crystal & symmetry & functional & result \\
\hline
Ti₃Sn₂O₁₀ & P4̄2₁m, no. 113 & r²SCAN & magnetic moment per formula unit 0.00 μB \\
Mn4N & Pm-3m & r²SCAN & magnetic moment per formula unit 14.12 μB \\
CuRh₂O₃(OH) & P2₁/m, no. 11 & r²SCAN+D4 & net magnetic moment per formula unit 0.00 μB \\
Bi₂Ge₂Se₅ & P3̄m1, no. 164 & r²SCAN+rVV10 & magnetic moment 0.00 μB per formula unit \\